First-principles data

Crystal, Space group, System, Method, Remark, Orientationally averaged effective hole mass (harmonic average) [m_0]
HBiSe2O6, Cc, "2D form, 3-layer", rVV10, doubtful, 2.852